Computed values

Compound, Symmetry, Theory, Remark, Result
Zr4Ta4HgAu3, I4mm, MACE-MPA-0 (machine-learned potential), -, unit cell volume 471.9 Å³; number of formula units Z 2
Ti5Sn4, P63/mcm, PBEsol, -, unit cell volume 333.4 Å³; number of atoms in the cell 18
CaEuH4, P21/m, PBE, -, unit cell volume (12 atoms) 151.6 Å³
Ba2ZrMnO6, P4/mmm, SevenNet-l3i5 (machine-learned potential), not the ground state, unit cell volume (10 atoms) 140.3 Å³
ordered Mg0.125Cd0.875O, Cm, HSEsol, -, unit cell volume (32 atoms) 486.4 Å³
ScMgSn, P63/mmc, r²SCAN, -, unit cell volume (6 atoms) 131.6 Å³
ordered CdSe0.5S0.5, P-4m2, PBEsol, -, unit cell volume 105.9 Å³; number of atoms in the cell 4
potassium metathiosilicate, P-1, r²SCAN+rVV10, -, unit cell volume 317.8 Å³; number of formula units Z 2
Zr3Si2O10, C2/m, r²SCAN, -, unit cell volume 351.2 Å³; number of formula units Z 2
NaCaScBr6, P-31c, r²SCAN+rVV10, -, unit cell volume 543.6 Å³; number of formula units Z 2
L12 Pt3In, -, PBEsol, -, unit cell volume 63.65 Å³; number of atoms in the cell 4
Mg2CdZnS4, Cm, PET-OMAD-S (machine-learned potential), -, unit cell volume 355.2 Å³; number of atoms in the cell 16; volume per atom 22.20 Å³
Sn3SiO8, Cmmm, LDA, -, unit cell volume 254.7 Å³; number of formula units Z 2; volume per atom 10.61 Å³
MoSiC2, R3m, optB88-vdW, -, unit cell volume (hexagonal axes) 141.7 Å³; number of formula units Z 3
Rb2TeBr3Cl3, Cm, PBEsol+D3(BJ), -, unit cell volume 516.2 Å³; number of formula units Z 2
hcp Cd, P63/mmc, r²SCAN, -, unit cell volume (2 atoms) 44.04 Å³
Mo2S2SeTe, P3m1, r²SCAN+rVV10, -, unit cell volume 122.2 Å³; number of formula units Z 1; volume per atom 20.37 Å³
naquite (iron monosilicide), -, "MACE-MPA-0 (a learned potential that was trained on PBE), at its own relaxed structure and not DFT's", -, unit cell volume 85.92 Å³; number of atoms in the cell 8
ordered Ba0.5Sr0.5TiO3, Pmm2, PBEsol, -, unit cell volume 124.5 Å³; number of atoms in the cell 10
ZrCr2, I41/amd, r²SCAN, -, unit cell volume 200.3 Å³; number of atoms in the cell 12
ordered In0.5Ga0.5P, P3m1, r²SCAN, -, unit cell volume (4 atoms) 91.78 Å³
B2 potassium chloride, -, PET-OMat-S (machine-learned potential), -, unit cell volume 56.50 Å³; number of formula units Z 1
BaFeO3, P63/mmc, r²SCAN+U, -, unit cell volume (20 atoms) 261.4 Å³
ordered In0.5Al0.5Sb, P-4m2, revPBE, -, unit cell volume (4 atoms) 134.3 Å³